Compound & Space group & Functional & Result \\
\hline
monoclinic Bi2Te2S & C2/m & r2SCAN+rVV10 & conventional cell volume 319.4 Å³; number of atoms in the cell 10; volume per atom 31.94 Å³ \\
tetragonal Mo7TcGe8Si8 & I4mm & DFT-r2SCAN & conventional cell volume (48 atoms) 679.2 Å³ \\